Computed values

According to r2SCAN, LaTeF (space group P6₃/mmc) has a theoretical band gap of 1.3 eV.
According to r2SCAN, Pt₄MgSc₃ (space group P4/mmm) has an absorption of a small sphere in water (400 to 700 nm) of 35 μm²/μm³ and an absorption of a small sphere in water (700 to 1350 nm) of 3.1 μm²/μm³.
According to r2SCAN+rVV10, the 121Sb Mössbauer parameters of GaSr₃K₃Sb₄ (space group P6₃mc) has a mean isomer shift against InSb of 1.03 mm/s.
According to r2SCAN+rVV10, a-Al₂O₃-Nb₂O₅-HfO₂ (molar ratio 61.7:25.2:13.1) (remark: a learned potential made the glass) has a density of 4.39 g/cm³.